At the PBEsol level, V2MoO6 in P-31m shows a cell volume (9 atoms) of 89.56 Å³.
At the rSCAN level, WC-type niobium mononitride in P-6m2 shows a cell volume (Z = 1) of 21.51 Å³.
At the r²SCAN+SOC level, TaRh2 in Cmmm shows a cell volume (12 atoms) of 178.6 Å³.
According to PET-MAD-S 1.6 (machine-learned potential), W2MoO9 in Cmmm has a cell volume of 357.6 Å³ and a number of formula units Z of 2.
At the r²SCAN+D3(BJ) level, SbAs3 in Fdd2 shows a cell volume (32 atoms) of 754.0 Å³ and a volume per atom of 23.56 Å³.
At the r²SCAN level, Co7RhNi2 in P3m1 shows a cell volume of 111.0 Å³ and a number of atoms in the cell of 10.
At the r²SCAN+rVV10 level, RbMnP in I4/mmm shows a cell volume (Z = 4) of 384.7 Å³.
At the r²SCAN+rVV10 level, Rb4Sr2ZrNbO7N in Pc shows a cell volume of 540.5 Å³ and a number of formula units Z of 2.
According to r²SCAN, LaAg2Al2 in P4/nmm has a cell volume of 213.5 Å³, a number of formula units Z of 2 and a volume per atom of 21.35 Å³.
At the PBEsol level, RbLi2SbS4 in I-42m shows a cell volume of 389.0 Å³ and a number of atoms in the cell of 16.
At the PBEsol level, IrCuAl2 in P4/mmm shows a cell volume (4 atoms) of 52.49 Å³ and a volume per atom of 13.12 Å³.
At the PET-OMat-S (machine-learned potential) level, Mg4Pt3Al in P4/mmm shows a cell volume (8 atoms) of 131.9 Å³.
At the r²SCAN+rVV10 level, Bi2InSe4 in R-3m shows a cell volume (hexagonal axes, 21 atoms) of 581.3 Å³.
At the PBEsol level, Ta2Nb4CN5 in C2/m shows a cell volume (Z = 2) of 252.1 Å³.
At the PBEsol level, CoB (cobalt monoboride) in Pnma shows a cell volume (8 atoms) of 60.55 Å³.
According to r²SCAN, CaHf2O5 in P2_1/c has a cell volume (Z = 4) of 353.9 Å³.
At the r²SCAN+rVV10 level, Pb3Tb14Se24 in C2 shows a cell volume (Z = 2) of 2007 Å³ and a volume per atom of 24.47 Å³.
According to PBE, W2IrNi in Pmmm has a cell volume of 57.55 Å³, a number of atoms in the cell of 4 and a volume per atom of 14.39 Å³.
According to PET-OMat-S (machine-learned potential), HfTi2Pt2NiAl3 in Amm2 has a cell volume (Z = 2) of 287.0 Å³.
According to r²SCAN, W2CGe in P6_3/mmc has a cell volume of 106.8 Å³ and a number of atoms in the cell of 8.
According to PET-MAD-S 1.6+D3(BJ) (machine-learned potential), Ta3NbAs3P in C2 has a cell volume of 267.2 Å³ and a number of atoms in the cell of 16.
According to HISS, Ti2VAu in P4_2/mmc has a cell volume (8 atoms) of 123.6 Å³.
At the r²SCAN level, CaCdZn2Te4 in R3m shows a cell volume (hexagonal axes, 24 atoms) of 808.3 Å³ and a volume per atom of 33.68 Å³.
According to r²SCAN, WCoSi in Imma has a cell volume (12 atoms) of 143.6 Å³.
According to r²SCAN, RbICl in P-1 has a cell volume (Z = 2) of 248.5 Å³.
According to r²SCAN, WMn4Ni8Hg8 in P4/m has a cell volume of 360.1 Å³, a number of atoms in the cell of 21 and a volume per atom of 17.15 Å³.
According to r²SCAN, GaAlF6 in R-3 has a cell volume (hexagonal axes) of 266.4 Å³, a number of formula units Z of 3 and a volume per atom of 11.10 Å³.
At the r²SCAN level, Sc7TiP8 in Fm-3m shows a cell volume (64 atoms) of 1171 Å³ and a volume per atom of 18.29 Å³.
According to r²SCAN+rVV10, Zr2SnPtS8 in P3m1 has a cell volume (12 atoms) of 261.3 Å³.
At the HSEsol level, CsLaP4O12 in P2_1 shows a cell volume (Z = 2) of 583.9 Å³.
At the SCAN level, PdAuIn2 in Fm-3m shows a cell volume (Z = 4) of 292.9 Å³ and a volume per atom of 18.31 Å³.
According to SevenNet-0 (machine-learned potential), AlBiO3 in C2/m has a cell volume of 249.4 Å³ and a number of atoms in the cell of 20.